Within r2SCAN meta-GGA, the (110) face of Er4MgCo (F-43m) (treated as non-magnetic) is found to have an E_surf of 1.19 J m⁻². V(Cd)^0 in CdSnSiO5 (C2/c) (supercell size: 48 atoms) was studied in DFT-LDA, where its net magnetic moment of the simulation cell (spin only) equals 2 μB and its highest spin moment of any atom equals 0.693 μB. LaAuGa5 (P4/mmm) was studied in r2SCAN meta-GGA, where its first-neighbor distance r(Au–Ga) equals 2.67 angstrom, its smallest gallium–gallium separation d_min equals 2.84 angstrom and its first-neighbor distance r(La–Ga) equals 3.09 angstrom. Within r2SCAN+rVV10, NSe2 (P1) is found to have a ΔE(VB1–VB2) of 1.31 eV. Within r2SCAN with spin–orbit coupling, BaSr2CdBr8 (P2/m) is found to have a VB spin splitting of 0.00 meV, a coefficient α of the SOC-induced valence-band spin splitting of 0.00 eV Å, a spin-splitting energy ΔE (CB) of 0.00 meV and a spin-splitting coefficient α for conduction electrons of 0.00 eV Å. Within PET-OMAD-S (machine-learned potential), MgScPdSn (F-43m) is found to have a wavenumber of the lowest-lying optical phonon at the Brillouin zone centre (negative if imaginary) of 49.96 cm^-1. Within DFT (PBEsol), La2O3 (R-3c) is found to have a Hill-averaged shear modulus GH of 41.70 GPa, a Hill-averaged Young's modulus of 110.7 GPa, a total-energy difference E − E_P-3m1 of 53.84 meV/atom, a polycrystalline Poisson's ratio ν (Hill average) of 0.327 and a longitudinal wave velocity of the polycrystalline aggregate of 5.078 km/s. Within r2SCAN+rVV10, Zn2AlPN4 (Pmn2_1) is found to have a mean atomic volume of 10.3 Å³/atom.